Q: What does r2SCAN+rVV10 give for Im-3m Li(100) on R-3m MgCN2(01-12)?
A: The closest atomic contact across the interface is 2.08 Å and the interfacial dipole is 0.49 eV.

Q: What does r2SCAN+rVV10 give for Au(100) (Fm-3m)/CuBSe2(110) (I-42d)?
A: The closest atomic contact across the interface is 2.12 Å and the interfacial dipole is 0.479 eV.

Task: estimate the r2SCAN+rVV10 result for Ti3AlC2(0001) (P63/mmc)/Li2Se(111) (Fm-3m).
Answer: closest atomic contact across the interface 2.64 Å and interfacial dipole 3.00 eV

Q: What does r2SCAN+rVV10 give for TaN(100) (Fm-3m)/Ba3P4(100) (Fdd2)?
A: The closest atomic contact across the interface is 2.68 Å.

Q: What does r2SCAN+rVV10 give for Pnnm PtGe2(010) on Pc Ag2ZnSiS4(010)?
A: The closest atomic contact across the interface is 2.35 Å and the interfacial dipole is -0.44 eV.

Q: What does r2SCAN+rVV10 give for P63/mmc Nb2GaC(0001) on Pnma YScO3(110)?
A: The closest atomic contact across the interface is 2.14 Å and the interfacial dipole is 1.64 eV.

Q: What does r2SCAN+rVV10 give for TiTe2(0001) (P-3m1)/ZnS(111)A (F-43m)?
A: The closest atomic contact across the interface is 2.96 Å and the interfacial dipole is -0.37 eV.

Task: estimate the r2SCAN+rVV10 result for Cu3Ge(001) (Pmmn)/GaN(10-10) (P63mc).
Answer: closest atomic contact across the interface 2.00 Å and interfacial dipole -0.111 eV

Q: What does r2SCAN+rVV10 give for Y2S3(10-1) (P21/m)/Si(100) (Fd-3m)?
A: The closest atomic contact across the interface is 2.20 Å.

Q: What does r2SCAN+rVV10 give for K(110) (Im-3m)/AlSb(110) (F-43m)?
A: The closest atomic contact across the interface is 3.37 Å and the interfacial dipole is -2.15 eV.

Q: What does r2SCAN+rVV10 give for I41/amd Zr9S2(110) on Fddd RuAl2(111)?
A: The closest atomic contact across the interface is 2.44 Å and the interfacial dipole is -0.74 eV.

Task: estimate the r2SCAN+rVV10 result for Pm-3m PdCu3(110) on F-43m YPtSb(110).
Answer: closest atomic contact across the interface 2.54 Å and interfacial dipole 0.69 eV

Q: What does r2SCAN+rVV10 give for Pmmn CuTe(001) on I-42d CuInTe2(001)?
A: The closest atomic contact across the interface is 3.62 Å and the interfacial dipole is -0.21 eV.

Task: estimate the r2SCAN+rVV10 result for NbP(001) (I41md)/IrGe(101) (Pnma), fit 3.
Answer: closest atomic contact across the interface 2.53 Å

Task: estimate the r2SCAN+rVV10 result for NbP(001) (I41md)/FeSe2(010) (Pnnm).
Answer: closest atomic contact across the interface 2.42 Å

Q: What does r2SCAN+rVV10 give for Ag2F(10-10) (P-3m1)/BaTiO3(100) (P4mm)?
A: The closest atomic contact across the interface is 1.95 Å and the interfacial dipole is 0.31 eV.

Q: What does r2SCAN+rVV10 give for Ti(0001) (P63/mmc)/YScO3(100) (Pnma)?
A: The closest atomic contact across the interface is 1.90 Å and the interfacial dipole is 2.24 eV.

Task: estimate the r2SCAN+rVV10 result for Pd(110) (Fm-3m)/Mg2Si(111) (Fm-3m).
Answer: closest atomic contact across the interface 2.33 Å and interfacial dipole 1.68 eV

Q: What does r2SCAN+rVV10 give for Y2C(0001) (R-3m)/SrCN2(01-12) (R-3m)?
A: The closest atomic contact across the interface is 2.30 Å and the interfacial dipole is 2.41 eV.

Task: estimate the r2SCAN+rVV10 result for PbSe(100) (Fm-3m)/B4C(010) (Cm).
Answer: closest atomic contact across the interface 2.01 Å

Q: What does r2SCAN+rVV10 give for LaSb5O12(10-14) (R-3m)/Y3TaO7(100) (C2221)?
A: The closest atomic contact across the interface is 1.97 Å.

Q: What does r2SCAN+rVV10 give for MoO2(001) (P42/mnm)/PbSe(100) (Fm-3m)?
A: The closest atomic contact across the interface is 2.50 Å.

Q: What does r2SCAN+rVV10 give for LaPb3(110) (Pm-3m)/La2SiO5(100) (P21/c)?
A: The closest atomic contact across the interface is 2.42 Å and the interfacial dipole is 1.92 eV.

Task: estimate the r2SCAN+rVV10 result for SmRh(110) (Pm-3m)/PbS(110) (Fm-3m).
Answer: closest atomic contact across the interface 2.45 Å